LaLuS2 (R3m) | AM05 | volume of the unit cell (hexagonal axes, 12 atoms): 262.2 Å³
RuSn₂ (I4/mcm, no. 140) | SevenNet-0 (machine-learned potential) | volume of the unit cell: 242.6 Å³ | number of formula units Z: 4
CdZnTe2 (I-42d) | r2SCAN | volume of the unit cell: 507.4 Å³ | number of formula units Z: 4
CsPbCl₂Br (P4/mmm, no. 123) | rSCAN | volume of the unit cell (5 atoms): 189.7 Å³
BaLaAg10 (Pmmm) | PBE | volume of the unit cell: 274.7 Å³ | number of atoms in the cell: 12
PtPb₃Se₃Te (P4/mmm, no. 123) | r2SCAN | volume of the unit cell (8 atoms): 218.1 Å³
Zr₂CN (P4/mmm, no. 123) | PBE | volume of the unit cell (4 atoms): 50.16 Å³
KGdSiS4 (P21/m) | r2SCAN | volume of the unit cell: 349.0 Å³ | number of atoms in the cell: 14 | volume per atom: 24.93 Å³
LiNbRuGe (F4̄3m, no. 216) | HSE06 | volume of the unit cell (16 atoms): 221.9 Å³
RbCu₂I₃ (Pnma, no. 62) | r²SCAN+rVV10 | volume of the unit cell: 789.6 Å³ | number of atoms in the cell: 24
GaAlP2 (R3m) | GFN1-xTB (tight binding) | volume of the unit cell (hexagonal axes): 262.9 Å³ | number of formula units Z: 3 | volume per atom: 21.91 Å³
UPdSn (F4̄3m, no. 216) | r2SCAN | volume of the unit cell: 298.8 Å³ | number of formula units Z: 4 | volume per atom: 24.90 Å³
WSiC₂ (R3m, no. 160) | PBE | volume of the unit cell (hexagonal axes): 141.1 Å³ | number of formula units Z: 3
MnAu₂ (I4/mmm, no. 139) | AM05 | volume of the unit cell (6 atoms): 95.57 Å³
Tl₅Te₂Br (I4/mcm, no. 140) | r²SCAN+rVV10 | volume of the unit cell (32 atoms): 1049 Å³ | volume per atom: 32.79 Å³
ordered AlP₀.₆Sb₀.₄ (R3m, no. 160) | PBEsol | volume of the unit cell (hexagonal axes, 30 atoms): 710.5 Å³
SrZr₃CS₅ (C2/m, no. 12) | r2SCAN | volume of the unit cell (Z = 4): 815.2 Å³
Y₃ReC₃ (Cmcm, no. 63) | r²SCAN+rVV10 | volume of the unit cell (28 atoms): 465.9 Å³
Cs₄B₆Bi₅Sb₆ (F23, no. 196) | HSE06 | volume of the unit cell (168 atoms): 6261 Å³ | volume per atom: 37.27 Å³
Ru₂Au₂CdGe (P6̄m2, no. 187) | MACE-MPA-0 (machine-learned potential) | volume of the unit cell: 98.40 Å³ | number of atoms in the cell: 6
Y₂Ir₆B (Fm3̄m, no. 225) | HSE06 | volume of the unit cell (Z = 4): 544.3 Å³
Ga₂AlCrO₆ (R3, no. 146) | r²SCAN+U | volume of the unit cell (hexagonal axes, Z = 3): 281.4 Å³
ScS (scandium monosulphide) (P6̄m2, no. 187) | optB88-vdW | volume of the unit cell: 36.22 Å³ | number of formula units Z: 1
Cd3Zn2S3Se2 (R3m) | PBEsol | volume of the unit cell (hexagonal axes, 30 atoms): 711.9 Å³